| compound | space group | functional | result |
|---|---|---|---|
| V$_5$Si$_3$B | P6$_3$/mcm | DFT-r2SCAN | volume of the unit cell (18 atoms) 214.0 Å³ |
| MgZrO$_3$ | P4mm | DFT-PBEsol | unit-cell volume 69.62 Å³; number of formula units Z 1 |
| PtAuNi2Si2 | P3m1 | rSCAN | volume of the conventional unit cell 84.26 Å³; number of atoms in the cell 6 |
| InGaN$_2$ | P$\bar{4}$m2 | PET-MAD-S 1.6 (machine-learned potential) | volume of the unit cell 53.45 Å³; number of formula units Z 1 |
| body-centered cubic Si | Im$\bar{3}$m | OFR2 | conventional cell volume 28.78 Å³; number of atoms in the cell 2 |
| In$_3$GaP$_3$As | R3m | SOGGA | volume of the unit cell (hexagonal axes) 586.8 Å³; number of formula units Z 3 |
| MoNb$_2$AlC$_3$ | R3m | PET-OMat-S (machine-learned potential) | cell volume (hexagonal axes, 21 atoms) 248.6 Å³ |
| Hf$_3$P$_4$ | I$\bar{4}$3d | PET-OMat-S (machine-learned potential) | cell volume V 481.0 Å³; number of formula units Z 4 |
| SnSSe | P$\bar{3}$m1 | r2SCAN+D3(BJ) | volume of the unit cell 147.7 Å³; number of atoms in the cell 6; volume per atom 24.62 Å³ |
| TmAcO$_3$ | Pnma | DFT-r2SCAN | unit cell volume 308.8 Å³; number of formula units Z 4; volume per atom 15.44 Å³ |
| Ta2W3Mn | R-3m | MACE-MPA-0 (machine-learned potential) | unit cell volume (hexagonal axes) 294.4 Å³; number of atoms in the cell 18 |
| Ga4P3N | P-43m | PET-OMat-S (machine-learned potential) | unit cell volume 146.4 Å³; number of atoms in the cell 8 |
| MgZrIrAl | F-43m | DFT-r2SCAN | unit cell volume 264.6 Å³; number of atoms in the cell 16; volume per atom 16.54 Å³ |
| Be$_4$Se$_3$S | P$\bar{4}$3m | PET-OMat-S (machine-learned potential) | unit-cell volume 132.9 Å³; number of formula units Z 1; volume per atom 16.61 Å³ |
| RbYRuH$_6$ | F$\bar{4}$3m | PBE0 | unit cell volume 412.6 Å³; number of atoms in the cell 36 |
| Cr$_5$Mn | Cmmm | PET-OMat-S (machine-learned potential) | unit cell volume 137.8 Å³; number of formula units Z 2; volume per atom 11.48 Å³ |
| Mg$_2$Sn$_7$Te$_{10}$ | P$\bar{3}$m1 | DFT-r2SCAN | cell volume V 631.8 Å³; number of formula units Z 1; volume per atom 33.25 Å³ |
| ZnAsSe | P$\bar{3}$m1 | PET-MAD-S 1.6 (machine-learned potential) | conventional cell volume 155.4 Å³; number of formula units Z 2 |
| Zn$_2$AlTaN$_4$ | I$\bar{4}$ | DFT-r2SCAN | volume of the unit cell 191.4 Å³; number of atoms in the cell 16; volume per atom 11.96 Å³ |
| InGa$_6$Sb$_7$ | R3m | DFT-r2SCAN | cell volume (hexagonal axes) 1251 Å³; number of formula units Z 3; volume per atom 29.77 Å³ |
| Ca2Pd6Sb3 | P-62m | DFT-r2SCAN | cell volume (11 atoms) 230.6 Å³ |
| Cd$_4$Se$_3$Te | Cm | MACE-MPA-0 (machine-learned potential) | volume of the unit cell 509.7 Å³; number of formula units Z 2; volume per atom 31.86 Å³ |
| ordered Hf$_{0.75}$Zr$_{0.25}$O$_2$ | P$\bar{4}$2m | DFT-PBEsol | unit cell volume (12 atoms) 130.4 Å³ |
| Hf$_2$GaBi$_3$ | P$\bar{4}$m2 | r2SCAN+SOC | volume of the conventional unit cell (6 atoms) 144.4 Å³ |